formula; space group; method; calculated onset above band gap [eV]; onset of direct absorption at 10 per μm [eV]; direct absorption at 589 nm [per μm]; efficiency of an ideal solar cell 0.5 μm thick by direct absorption [%]
Hg2PBr; No. 51; r²SCAN+rVV10 shifted to the HSE06 gap; 0.20; 2.57; 0.61; 17.9